{"formula": "NaSbTi2O6", "sg": "C2/m", "xc": "PBEsol", "volume of the conventional unit cell [Å³]": 291.9, "number of formula units Z": 2, "volume per atom [Å³]": 14.60}
{"formula": "MgFeAl2Cr2O8", "sg": "Imm2", "xc": "r2SCAN", "volume of the conventional unit cell [Å³]": 278.6, "number of formula units Z": 2, "volume per atom [Å³]": 9.950}
{"formula": "Li2HgCl4", "sg": "I-42m", "xc": "r²SCAN+rVV10", "cell volume V [Å³]": 331.2, "number of atoms in the cell": 14}
{"formula": "AuInO2", "sg": "P63/mmc", "xc": "r2SCAN", "cell volume V (Z = 2) [Å³]": 118.0}
{"formula": "Pd2CuIn", "sg": "P4/mmm", "xc": "r2SCAN", "unit cell volume [Å³]": 61.26, "number of atoms in the cell": 4}
{"formula": "Mn2IrZn2PtAl2", "sg": "P-4m2", "xc": "HSEsol", "unit cell volume [Å³]": 112.7, "number of atoms in the cell": 8}
{"formula": "Pd3Si", "sg": "Pnma", "xc": "LAK", "unit cell volume [Å³]": 246.7, "number of atoms in the cell": 16}
{"formula": "B2 potassium iodide", "xc": "MS2", "cell volume [Å³]": 78.97, "number of formula units Z": 1, "volume per atom [Å³]": 39.49}
{"formula": "rocksalt niobium carbide", "xc": "PET-MAD-S 1.6 (machine-learned potential)", "unit-cell volume [Å³]": 91.13, "number of formula units Z": 4, "volume per atom [Å³]": 11.39}
{"formula": "BaSrZr3O8", "sg": "Cm", "xc": "HSE06", "cell volume [Å³]": 414.1, "number of atoms in the cell": 26}
{"formula": "Ca2GaSn", "sg": "Amm2", "xc": "r2SCAN", "cell volume V [Å³]": 226.7, "number of atoms in the cell": 8, "volume per atom [Å³]": 28.34}
{"formula": "tin nitride (Sn3N4)", "sg": "P31c", "xc": "PET-MAD-S 1.6+D3(BJ) (machine-learned potential)", "unit cell volume [Å³]": 471.6, "number of atoms in the cell": 28}
{"formula": "rocksalt indium nitride", "sg": "Fm-3m", "xc": "CHGNet 0.3.0 (machine-learned potential)", "unit cell volume (Z = 4) [Å³]": 105.6, "volume per atom [Å³]": 13.20}
{"formula": "orthorhombic thallium bromide", "xc": "r²SCAN+rVV10", "unit cell volume (8 atoms) [Å³]": 261.4}
{"formula": "Ni3Cu5", "sg": "P2/m", "xc": "EAM (force field)", "unit-cell volume [Å³]": 91.80, "number of atoms in the cell": 8, "volume per atom [Å³]": 11.47}
{"formula": "In3BP4", "sg": "Amm2", "xc": "PET-OMat-S (machine-learned potential)", "volume of the conventional unit cell (Z = 2) [Å³]": 356.7, "volume per atom [Å³]": 22.29}
{"formula": "Pb3ZrTi2O9", "sg": "Cmmm", "xc": "PBEsol+U", "cell volume [Å³]": 389.6, "number of formula units Z": 2, "volume per atom [Å³]": 12.99}
{"formula": "hcp tantalum", "sg": "P63/mmc", "xc": "PBE", "unit cell volume [Å³]": 37.36, "number of atoms in the cell": 2}
{"formula": "HfPtNiCu", "sg": "Pmmm", "xc": "r²SCAN+SOC", "unit cell volume [Å³]": 57.33, "number of atoms in the cell": 4}
{"formula": "YCo4Sn6", "sg": "I-42m", "xc": "MACE-MPA-0 (machine-learned potential)", "unit cell volume [Å³]": 419.1, "number of formula units Z": 2}
{"formula": "Li2B11C3", "sg": "Cm", "xc": "r2SCAN", "unit cell volume [Å³]": 224.3, "number of atoms in the cell": 32}
{"formula": "NaSr2NpO6", "sg": "P21/c", "xc": "r2SCAN", "volume of the conventional unit cell [Å³]": 297.4, "number of atoms in the cell": 20}
{"formula": "MoGeSi", "sg": "I4mm", "xc": "RPBE", "unit cell volume (Z = 2) [Å³]": 88.40}
{"formula": "Ba2Au3Al4As", "sg": "P-4m2", "xc": "r2SCAN", "volume of the conventional unit cell (Z = 1) [Å³]": 227.3, "volume per atom [Å³]": 22.73}
{"formula": "CsKNa2Te2", "sg": "P-3m1", "xc": "vdW-DF", "volume of the unit cell (6 atoms) [Å³]": 235.2}
{"formula": "Cd3HgS4", "sg": "Pm", "xc": "Stillinger-Weber (force field)", "volume of the conventional unit cell [Å³]": 597.8, "number of formula units Z": 3, "volume per atom [Å³]": 24.91}
{"formula": "Ag23CdCAs7S32", "sg": "P1", "xc": "r²SCANh", "unit-cell volume [Å³]": 1416, "number of formula units Z": 1}
{"formula": "sodium hexafluoroiridate(IV) (Na2IrF6)", "sg": "P-31m", "xc": "r2SCAN", "cell volume V (Z = 1) [Å³]": 118.8, "volume per atom [Å³]": 13.20}
{"formula": "PbSnCdTe3", "sg": "Imm2", "xc": "PBEsol", "conventional cell volume (12 atoms) [Å³]": 362.7}
{"formula": "α-Sr2VO4", "xc": "r2SCAN", "unit cell volume [Å³]": 182.9, "number of formula units Z": 2, "volume per atom [Å³]": 13.06}
{"formula": "La4Cr4O11", "sg": "Pm", "xc": "r²SCAN+U", "unit cell volume [Å³]": 235.6, "number of formula units Z": 1}
{"formula": "silicon carbide (SiC)", "sg": "Imm2", "xc": "PBEsol", "cell volume V (20 atoms) [Å³]": 216.5}